Compound	Space group	System	Functional	Remark	Result
Ag2CdSiO4	I-4	-	PBEsol	-	density of states within about 0.2 eV of the Fermi level 0.052 states/eV per atom
Ag2In	R3m	-	BEEF-vdW	-	density of states within about 0.2 eV of the Fermi level 0.349 states/eV per atom; Drude plasma energy (mean over directions) 8.072 eV; Drude plasma energy (in the basal plane) 8.080 eV; Drude plasma energy (along c) 8.058 eV; resistivity times mean free path, ρλ (mean over directions) 9.783 10⁻¹⁶ Ω m²; resistivity times mean free path, ρλ (in the basal plane) 9.529 10⁻¹⁶ Ω m²
CaRhBr6	R-3	-	PBEsol	-	density of states within about 0.2 eV of the Fermi level 0.725 states/eV per atom
PdGa3(100)	Cmcm	film thickness 8.5 Å	PBEsol	-	density of states within about 0.2 eV of the Fermi level 0.355 states/eV per atom
CaCuFeGe2	I-4m2	+2.4% biaxial (001) strain at constant perpendicular cell length	r2SCAN	not the ground state	density of states within about 0.2 eV of the Fermi level 0.461 states/eV per atom; spin polarisation near the Fermi level -26.54 %; largest spin moment on one atom 2.814 μB; energy relative to the unstrained cell 8.532 meV/atom; mean in-plane stress, positive in tension 3.548 GPa
Ti4PtPd	P4/mmm	-	PBEsol	-	density of states within about 0.2 eV of the Fermi level 0.600 states/eV per atom; shear modulus (Hill average) 75.60 GPa; Young's modulus (Hill average) 196.8 GPa; elastic constant C11 253.2 GPa; elastic constant C12 125.6 GPa; elastic constant C13 130.7 GPa
NbZrB2	Amm2	-	PBEsol	-	density of states within about 0.2 eV of the Fermi level 0.391 states/eV per atom; mean Fermi velocity 4.665 10⁵ m/s
LaTaNbPt2	I-4m2	-	SCAN	-	density of states within about 0.2 eV of the Fermi level 1.228 states/eV per atom